Calculated properties

monoclinic Bi2O4Sr (space group C2/m), p-type conduction by r2SCAN+SOC => (PF/τ)_max (300 K) 16 ×10¹⁰ W/(m K² s), (PF/τ)_max (600 K) 22 ×10¹⁰ W/(m K² s), (PF/τ)_max (900 K) 22 ×10¹⁰ W/(m K² s)
InPSe3S (space group P1), electrons by r2SCAN+SOC => (PF/τ)_max (300 K) 4.3 ×10¹⁰ W/(m K² s), (PF/τ)_max (600 K) 15 ×10¹⁰ W/(m K² s), (PF/τ)_max (900 K) 27 ×10¹⁰ W/(m K² s)
brookite (O2Ti), electron transport by r2SCAN+SOC => (PF/τ)_max (300 K) 8.1 ×10¹⁰ W/(m K² s), (PF/τ)_max (600 K) 18 ×10¹⁰ W/(m K² s), (PF/τ)_max (900 K) 24 ×10¹⁰ W/(m K² s)
orthorhombic CdHg2S2Se (space group Cmc2_1), electron transport by r2SCAN+SOC (remark: The undoped crystal's own electrons and holes change the coefficient by 10 μV/K or more up to 10¹⁸ per cm³ at 600 K and up to 10¹⁸ at 900 K, and the second set's often at heavier doping and lower temperature too. Those values hang on the gap, and on giving electrons and holes the same relaxation time. r2SCAN usually makes a gap too narrow. HSE06 gives these bands a gap of 0.79 eV) => maximum S²σ/τ at 900 K for abs(S) ≥ 100 μV/K 4.3 ×10¹⁰ W/(m K² s)
trigonal F2O6P2Pt (space group P-3), p-type conduction by HSE06+SOC (remark: The holes are so heavy that they may hop rather than move in bands, which the calculation assumes) => (PF/τ)_max (300 K) 9.9 ×10¹⁰ W/(m K² s), (PF/τ)_max (600 K) 11 ×10¹⁰ W/(m K² s), (PF/τ)_max (900 K) 11 ×10¹⁰ W/(m K² s)
tetragonal B4H16LiY (space group P-42m), electron transport by HSE06+SOC => (PF/τ)_max (300 K) 11 ×10¹⁰ W/(m K² s), (PF/τ)_max (600 K) 22 ×10¹⁰ W/(m K² s), (PF/τ)_max (900 K) 31 ×10¹⁰ W/(m K² s)
triclinic As2PtSi3 (space group P1), electron transport by r2SCAN+SOC (remark: The undoped crystal's own electrons and holes change the coefficient by 10 μV/K or more up to 10¹⁸ per cm³ at 600 K and up to 10¹⁹ at 900 K, and the second set's often at heavier doping and lower temperature too. Those values hang on the gap, and on giving electrons and holes the same relaxation time. r2SCAN usually makes a gap too narrow. HSE06 gives these bands a gap of 0.76 eV) => maximum S²σ/τ at 300 K for abs(S) ≥ 100 μV/K 12 ×10¹⁰ W/(m K² s)
alpha-NaFeO2-type BiKS2, electron transport by HSE06+SOC => (PF/τ)_max (300 K) 4.0 ×10¹⁰ W/(m K² s), (PF/τ)_max (600 K) 11 ×10¹⁰ W/(m K² s), (PF/τ)_max (900 K) 17 ×10¹⁰ W/(m K² s)